## orthorhombic ordered Ga0.2In0.8P0.4As0.6 in Imm2, +3% biaxial strain parallel to (001), zero out-of-plane strain
SevenNet-l3i5+D3(BJ) (machine-learned potential) results
minimum optical phonon frequency ω_min at the Γ point (imaginary modes negative): 46.85 1/cm

## orthorhombic Pt5Ru2Al7 in Cmmm
PET-OMat-S (machine-learned potential) results
minimum optical phonon frequency ω_min at the Γ point (imaginary modes negative): 39.86 1/cm

## trigonal TiSn3S6Te2 in P3m1, uniaxial ε_[11-20] = -4.5%, ε_⊥ = 0
rVV10 results
minimum optical phonon frequency ω_min at the Γ point (imaginary modes negative): 14.06 1/cm

## Zr2PdAl3 in R-3m
HSE06 results
minimum optical phonon frequency ω_min at the Γ point (imaginary modes negative): 118.3 1/cm

## Sn2Ge7Si3 in P3m1, +1.5% shear strain between [1-100] and [11-20]
SG4 results
minimum optical phonon frequency ω_min at the Γ point (imaginary modes negative): 29.83 1/cm

## SrPdAg4 in P-6m2, on the lattice of SrPdCu4
PBEsol results
minimum optical phonon frequency ω_min at the Γ point (imaginary modes negative): -50.58 1/cm

## rhombohedral Au2Ag2SnSb in R3m
PET-OMAD-S (machine-learned potential) results
minimum optical phonon frequency ω_min at the Γ point (imaginary modes negative): 32.00 1/cm

## rhombohedral MgB2SiO6 in R-3
MACE-MPA-0 (machine-learned potential) results
minimum optical phonon frequency ω_min at the Γ point (imaginary modes negative): 267.3 1/cm

## TiNi2Pb in Fm-3m, on the lattice of TiNi2Sn
r²SCAN results
minimum optical phonon frequency ω_min at the Γ point (imaginary modes negative): 133.4 1/cm

## rhombohedral Mo2CrMn3 in R-3m, +1% biaxial strain parallel to (0001), zero out-of-plane strain
PBEsol results
minimum optical phonon frequency ω_min at the Γ point (imaginary modes negative): 133.0 1/cm

## trigonal MgCd2Zn3Se6 in P3m1
PBEsol results
minimum optical phonon frequency ω_min at the Γ point (imaginary modes negative): 24.67 1/cm

## tetragonal RuLiZn2 in P4/mmm
MACE-MPA-0 (machine-learned potential) results
minimum optical phonon frequency ω_min at the Γ point (imaginary modes negative): 103.0 1/cm

## tetragonal TaVSn2 in I4mm
LDA results
minimum optical phonon frequency ω_min at the Γ point (imaginary modes negative): 70.83 1/cm

## tetragonal PbAgO2 in P4/mmm
MACE-MPA-0 (machine-learned potential) results
minimum optical phonon frequency ω_min at the Γ point (imaginary modes negative): -139.7 1/cm

## orthorhombic La3NAs2 in Immm
PET-OMAD-S (machine-learned potential) results
minimum optical phonon frequency ω_min at the Γ point (imaginary modes negative): -206.4 1/cm

## tetragonal Y2CuPtGa4Al8 in I4/mmm
SevenNet-l3i5 (machine-learned potential) results
minimum optical phonon frequency ω_min at the Γ point (imaginary modes negative): 25.43 1/cm